[r2SCAN] hexagonal CaBeSi (space group P-6m2): phonon-limited resistivity at 300 K along the most conductive direction (r2SCAN) = 29.34 micro-ohm cm
[r2SCAN] cubic LiCu2Si (space group Fm-3m): phonon-limited resistivity at 300 K along the most conductive direction (r2SCAN) = 5.39 micro-ohm cm, resistivity ratio of the least conductive to the most conductive direction at the r2SCAN level = 1, Ziman resistivity ρe-ph at T = 77 K = 0.76 micro-ohm cm, r2SCAN phonon-limited TCR at 300 K = 0.381 % per K, Drude momentum relaxation time at T = 300 K calculated with r²SCAN = 15.1 fs, plasma energy ħω_p (r2SCAN) = 7.76 eV
[r2SCAN] ZrTi3As2 (space group I4/mmm): phonon-limited resistivity at 300 K along the most conductive direction (r2SCAN) = 20.84 micro-ohm cm, resistivity ratio of the least conductive to the most conductive direction at the r2SCAN level = 5.34, phonon contribution to the resistivity at 77 K (Ziman formula, r2SCAN meta-GGA) = 3.16 micro-ohm cm, r2SCAN phonon-limited TCR at 300 K = 0.387 % per K, Drude momentum relaxation time at T = 300 K calculated with r²SCAN = 14.7 fs, plasma energy ħω_p (r2SCAN) = 3.42 eV
[r2SCAN] A15 V3Ir (space group Pm-3n): phonon-limited resistivity at 300 K along the most conductive direction (r2SCAN) = 16.84 micro-ohm cm, resistivity ratio of the least conductive to the most conductive direction at the r2SCAN level = 1, phonon contribution to the resistivity at 77 K (Ziman formula, r2SCAN meta-GGA) = 1.54 micro-ohm cm, r2SCAN phonon-limited TCR at 300 K = 0.40 % per K, Drude momentum relaxation time at T = 300 K calculated with r²SCAN = 18.3 fs, plasma energy ħω_p (r2SCAN) = 3.98 eV
[r2SCAN] tetragonal MgNi2B2 (space group I4/mmm): phonon-limited resistivity at 300 K along the most conductive direction (r2SCAN) = 12.90 micro-ohm cm, resistivity ratio of the least conductive to the most conductive direction at the r2SCAN level = 1.28, Ziman resistivity ρe-ph at T = 77 K = 1.20 micro-ohm cm, r2SCAN phonon-limited TCR at 300 K = 0.456 % per K, Drude momentum relaxation time at T = 300 K calculated with r²SCAN = 10.8 fs, plasma energy ħω_p (r2SCAN) = 5.47 eV
[r2SCAN] tetragonal CaMg2Pd2 (space group I4/mmm): phonon-limited resistivity at 300 K along the most conductive direction (r2SCAN) = 4.58 micro-ohm cm, resistivity ratio of the least conductive to the most conductive direction at the r2SCAN level = 1.67, phonon contribution to the resistivity at 77 K (Ziman formula, r2SCAN meta-GGA) = 1.15 micro-ohm cm, r2SCAN phonon-limited TCR at 300 K = 0.357 % per K, Drude momentum relaxation time at T = 300 K calculated with r²SCAN = 24.2 fs, plasma energy ħω_p (r2SCAN) = 5.69 eV
[r2SCAN] NaVB4 (space group P6/mmm): phonon-limited resistivity at 300 K along the most conductive direction (r2SCAN) = 11.65 micro-ohm cm, resistivity ratio of the least conductive to the most conductive direction at the r2SCAN level = 6.37, phonon contribution to the resistivity at 77 K (Ziman formula, r2SCAN meta-GGA) = 0.44 micro-ohm cm, phonon-limited TCR at 300 K = 0.56 % per K, Drude momentum relaxation time at T = 300 K calculated with r²SCAN = 67.6 fs, plasma energy ħω_p (r2SCAN) = 2.11 eV
[r2SCAN] tetragonal YRu2Si2 (space group I4/mmm): phonon-limited resistivity at 300 K along the most conductive direction (r2SCAN) = 11.28 micro-ohm cm, resistivity ratio of the least conductive to the most conductive direction at the r2SCAN level = 1.67, Ziman resistivity ρe-ph at T = 77 K = 2.06 micro-ohm cm, r2SCAN phonon-limited TCR at 300 K = 0.383 % per K, Drude momentum relaxation time at T = 300 K calculated with r²SCAN = 14.5 fs, plasma energy ħω_p (r2SCAN) = 4.68 eV
[r2SCAN] V2SnC MAX phase: phonon-limited resistivity at 300 K along the most conductive direction (r2SCAN) = 20.22 micro-ohm cm, resistivity ratio of the least conductive to the most conductive direction at the r2SCAN level = 2.12, phonon contribution to the resistivity at 77 K (Ziman formula, r2SCAN meta-GGA) = 2.58 micro-ohm cm, r2SCAN phonon-limited TCR at 300 K = 0.41 % per K, Drude momentum relaxation time at T = 300 K calculated with r²SCAN = 8.7 fs, plasma energy ħω_p (r2SCAN) = 4.79 eV
[r2SCAN] tetragonal CsCu2S2 (space group I4/mmm): phonon-limited resistivity at 300 K along the most conductive direction (r2SCAN) = 36.69 micro-ohm cm, resistivity ratio of the least conductive to the most conductive direction at the r2SCAN level = 6.35, phonon contribution to the resistivity at 77 K (Ziman formula, r2SCAN meta-GGA) = 7.91 micro-ohm cm, r2SCAN phonon-limited TCR at 300 K = 0.367 % per K, Drude relaxation time at 300 K = 16.8 fs, plasma energy ħω_p (r2SCAN) = 2.39 eV
[r2SCAN] YTiSi3 (space group P63/mmc): phonon-limited resistivity at 300 K along the most conductive direction (r2SCAN) = 23.98 micro-ohm cm, resistivity ratio of the least conductive to the most conductive direction at the r2SCAN level = 1.03, phonon contribution to the resistivity at 77 K (Ziman formula, r2SCAN meta-GGA) = 2.61 micro-ohm cm, r2SCAN phonon-limited TCR at 300 K = 0.40 % per K, Drude momentum relaxation time at T = 300 K calculated with r²SCAN = 19.4 fs, plasma energy ħω_p (r2SCAN) = 3.21 eV
[r2SCAN] epsilon-TiH2 (space group I4/mmm): phonon-limited resistivity at 300 K along the most conductive direction (r2SCAN) = 21.79 micro-ohm cm, resistivity ratio of the least conductive to the most conductive direction at the r2SCAN level = 1.09, Ziman resistivity ρe-ph at T = 77 K = 3.21 micro-ohm cm, r2SCAN phonon-limited TCR at 300 K = 0.391 % per K, Drude momentum relaxation time at T = 300 K calculated with r²SCAN = 20.0 fs, plasma energy ħω_p (r2SCAN) = 3.26 eV
[r2SCAN] cubic LiMgAg2 (space group Fm-3m): phonon-limited resistivity at 300 K along the most conductive direction (r2SCAN) = 6.00 micro-ohm cm, resistivity ratio of the least conductive to the most conductive direction at the r2SCAN level = 1, Ziman resistivity ρe-ph at T = 77 K = 1.17 micro-ohm cm, r2SCAN phonon-limited TCR at 300 K = 0.357 % per K, Drude momentum relaxation time at T = 300 K calculated with r²SCAN = 11.9 fs, plasma energy ħω_p (r2SCAN) = 8.30 eV
[r2SCAN] hexagonal Zr6OsSb2 (space group P-62m): phonon-limited resistivity at 300 K along the most conductive direction (r2SCAN) = 74.35 micro-ohm cm, resistivity ratio of the least conductive to the most conductive direction at the r2SCAN level = 4.22, phonon contribution to the resistivity at 77 K (Ziman formula, r2SCAN meta-GGA) = 32.25 micro-ohm cm, r2SCAN phonon-limited TCR at 300 K = 0.34 % per K, Drude momentum relaxation time at T = 300 K calculated with r²SCAN = 3.4 fs, plasma energy ħω_p (r2SCAN) = 3.07 eV
[r2SCAN] orthorhombic KCu2BeS3 (space group Pmm2): phonon-limited resistivity at 300 K along the most conductive direction (r2SCAN) = 55.28 micro-ohm cm, resistivity ratio of the least conductive to the most conductive direction at the r2SCAN level = 45.82, phonon contribution to the resistivity at 77 K (Ziman formula, r2SCAN meta-GGA) = 16.63 micro-ohm cm, phonon-limited TCR at 300 K = 0.37 % per K, Drude momentum relaxation time at T = 300 K calculated with r²SCAN = 10.9 fs, plasma energy ħω_p (r2SCAN) = 2.10 eV
[r2SCAN] ZrNi2Zn (space group P63/mmc): phonon-limited resistivity at 300 K along the most conductive direction (r2SCAN) = 19.65 micro-ohm cm, resistivity ratio of the least conductive to the most conductive direction at the r2SCAN level = 1.06, phonon contribution to the resistivity at 77 K (Ziman formula, r2SCAN meta-GGA) = 3.16 micro-ohm cm, r2SCAN phonon-limited TCR at 300 K = 0.362 % per K, Drude momentum relaxation time at T = 300 K calculated with r²SCAN = 11.9 fs, plasma energy ħω_p (r2SCAN) = 4.50 eV
[r2SCAN] L12 YPd3: phonon-limited resistivity at 300 K along the most conductive direction (r2SCAN) = 6.79 micro-ohm cm, resistivity ratio of the least conductive to the most conductive direction at the r2SCAN level = 1, phonon contribution to the resistivity at 77 K (Ziman formula, r2SCAN meta-GGA) = 1.19 micro-ohm cm, r2SCAN phonon-limited TCR at 300 K = 0.35 % per K, Drude relaxation time at 300 K = 32.3 fs, plasma energy ħω_p (r2SCAN) = 4.72 eV
[r2SCAN] Pd2CuZn (space group Fm-3m): phonon-limited resistivity at 300 K along the most conductive direction (r2SCAN) = 2.70 micro-ohm cm, resistivity ratio of the least conductive to the most conductive direction at the r2SCAN level = 1, Ziman resistivity ρe-ph at T = 77 K = 0.47 micro-ohm cm, r2SCAN phonon-limited TCR at 300 K = 0.355 % per K, Drude momentum relaxation time at T = 300 K calculated with r²SCAN = 52.6 fs, plasma energy ħω_p (r2SCAN) = 5.86 eV
[r2SCAN] KBaAu2Sb2 (space group P-3m1): phonon-limited resistivity at 300 K along the most conductive direction (r2SCAN) = 14.70 micro-ohm cm, resistivity ratio of the least conductive to the most conductive direction at the r2SCAN level = 1196.97, phonon contribution to the resistivity at 77 K (Ziman formula, r2SCAN meta-GGA) = 4.49 micro-ohm cm, r2SCAN phonon-limited TCR at 300 K = 0.35 % per K, Drude momentum relaxation time at T = 300 K calculated with r²SCAN = 19.0 fs, plasma energy ħω_p (r2SCAN) = 3.42 eV
[r2SCAN] cubic MgIr4Al3 (space group Im-3m): phonon-limited resistivity at 300 K along the most conductive direction (r2SCAN) = 1.62 micro-ohm cm, resistivity ratio of the least conductive to the most conductive direction at the r2SCAN level = 1, Ziman resistivity ρe-ph at T = 77 K = 0.22 micro-ohm cm, r2SCAN phonon-limited TCR at 300 K = 0.39 % per K, Drude momentum relaxation time at T = 300 K calculated with r²SCAN = 82.5 fs, plasma energy ħω_p (r2SCAN) = 6.04 eV
[r2SCAN] cubic ThRh3B (space group Pm-3m): phonon-limited resistivity at 300 K along the most conductive direction (r2SCAN) = 11.94 micro-ohm cm, resistivity ratio of the least conductive to the most conductive direction at the r2SCAN level = 1, phonon contribution to the resistivity at 77 K (Ziman formula, r2SCAN meta-GGA) = 1.95 micro-ohm cm, r2SCAN phonon-limited TCR at 300 K = 0.377 % per K, Drude momentum relaxation time at T = 300 K calculated with r²SCAN = 63.5 fs, plasma energy ħω_p (r2SCAN) = 2.54 eV
[r2SCAN] tetragonal SrCu2SiAs (space group I4mm): phonon-limited resistivity at 300 K along the most conductive direction (r2SCAN) = 16.82 micro-ohm cm, resistivity ratio of the least conductive to the most conductive direction at the r2SCAN level = 1.2, phonon contribution to the resistivity at 77 K (Ziman formula, r2SCAN meta-GGA) = 3.12 micro-ohm cm, r2SCAN phonon-limited TCR at 300 K = 0.36 % per K, Drude momentum relaxation time at T = 300 K calculated with r²SCAN = 13.6 fs, plasma energy ħω_p (r2SCAN) = 4.49 eV
[r2SCAN] Li2PdAu (space group I4/mmm): phonon-limited resistivity at 300 K along the most conductive direction (r2SCAN) = 2.91 micro-ohm cm, resistivity ratio of the least conductive to the most conductive direction at the r2SCAN level = 2.6, phonon contribution to the resistivity at 77 K (Ziman formula, r2SCAN meta-GGA) = 0.61 micro-ohm cm, r2SCAN phonon-limited TCR at 300 K = 0.375 % per K, Drude momentum relaxation time at T = 300 K calculated with r²SCAN = 26.4 fs, plasma energy ħω_p (r2SCAN) = 7.12 eV
[r2SCAN] hexagonal ZrBeC (space group P-6m2): phonon-limited resistivity at 300 K along the most conductive direction (r2SCAN) = 8.60 micro-ohm cm, resistivity ratio of the least conductive to the most conductive direction at the r2SCAN level = 1.13, phonon contribution to the resistivity at 77 K (Ziman formula, r2SCAN meta-GGA) = 0.52 micro-ohm cm, r2SCAN phonon-limited TCR at 300 K = 0.50 % per K, Drude momentum relaxation time at T = 300 K calculated with r²SCAN = 66.2 fs, plasma energy ħω_p (r2SCAN) = 2.82 eV
[r2SCAN] rhombohedral Sr2GeC3H2 (space group R-3m): phonon-limited resistivity at 300 K along the most conductive direction (r2SCAN) = 22.74 micro-ohm cm, resistivity ratio of the least conductive to the most conductive direction at the r2SCAN level = 7.06, phonon contribution to the resistivity at 77 K (Ziman formula, r2SCAN meta-GGA) = 4.59 micro-ohm cm, phonon-limited TCR at 300 K = 0.461 % per K, Drude momentum relaxation time at T = 300 K calculated with r²SCAN = 21.9 fs, plasma energy ħω_p (r2SCAN) = 2.65 eV
[r2SCAN] trigonal Ti6In2H (space group P-3m1): phonon-limited resistivity at 300 K along the most conductive direction (r2SCAN) = 112.55 micro-ohm cm, resistivity ratio of the least conductive to the most conductive direction at the r2SCAN level = 1.11, phonon contribution to the resistivity at 77 K (Ziman formula, r2SCAN meta-GGA) = 16.99 micro-ohm cm, r2SCAN phonon-limited TCR at 300 K = 0.372 % per K, Drude momentum relaxation time at T = 300 K calculated with r²SCAN = 8.2 fs, plasma energy ħω_p (r2SCAN) = 2.23 eV
[r2SCAN] orthorhombic ScNiAl4 (space group Cmcm): phonon-limited resistivity at 300 K along the most conductive direction (r2SCAN) = 11.15 micro-ohm cm, resistivity ratio of the least conductive to the most conductive direction at the r2SCAN level = 4.19, Ziman resistivity ρe-ph at T = 77 K = 2.10 micro-ohm cm, r2SCAN phonon-limited TCR at 300 K = 0.385 % per K, Drude momentum relaxation time at T = 300 K calculated with r²SCAN = 15.2 fs, plasma energy ħω_p (r2SCAN) = 4.28 eV
[r2SCAN] NbAlB4 (space group P6/mmm): phonon-limited resistivity at 300 K along the most conductive direction (r2SCAN) = 7.15 micro-ohm cm, resistivity ratio of the least conductive to the most conductive direction at the r2SCAN level = 1.54, phonon contribution to the resistivity at 77 K (Ziman formula, r2SCAN meta-GGA) = 0.46 micro-ohm cm, phonon-limited TCR at 300 K = 0.489 % per K, Drude momentum relaxation time at T = 300 K calculated with r²SCAN = 27.2 fs, plasma energy ħω_p (r2SCAN) = 4.71 eV
[r2SCAN] tetragonal MgPt5Si (space group P4/mmm): phonon-limited resistivity at 300 K along the most conductive direction (r2SCAN) = 13.13 micro-ohm cm
[r2SCAN] YAl2C2 (space group P-3m1): phonon-limited resistivity at 300 K along the most conductive direction (r2SCAN) = 11.36 micro-ohm cm, resistivity ratio of the least conductive to the most conductive direction at the r2SCAN level = 17.30, phonon contribution to the resistivity at 77 K (Ziman formula, r2SCAN meta-GGA) = 1.57 micro-ohm cm, phonon-limited TCR at 300 K = 0.431 % per K, Drude momentum relaxation time at T = 300 K calculated with r²SCAN = 12.5 fs, plasma energy ħω_p (r2SCAN) = 4.86 eV
[r2SCAN] Zr3Pb (space group I4/mmm): phonon-limited resistivity at 300 K along the most conductive direction (r2SCAN) = 51.88 micro-ohm cm, resistivity ratio of the least conductive to the most conductive direction at the r2SCAN level = 1.5, phonon contribution to the resistivity at 77 K (Ziman formula, r2SCAN meta-GGA) = 10.81 micro-ohm cm, r2SCAN phonon-limited TCR at 300 K = 0.351 % per K, Drude momentum relaxation time at T = 300 K calculated with r²SCAN = 5.8 fs, plasma energy ħω_p (r2SCAN) = 3.80 eV
[r2SCAN] rhombohedral Ni5Be3Si4 (space group R-3m): phonon-limited resistivity at 300 K along the most conductive direction (r2SCAN) = 8.68 micro-ohm cm, resistivity ratio of the least conductive to the most conductive direction at the r2SCAN level = 1.13, phonon contribution to the resistivity at 77 K (Ziman formula, r2SCAN meta-GGA) = 0.72 micro-ohm cm, phonon-limited TCR at 300 K = 0.43 % per K, Drude momentum relaxation time at T = 300 K calculated with r²SCAN = 19.8 fs, plasma energy ħω_p (r2SCAN) = 5.23 eV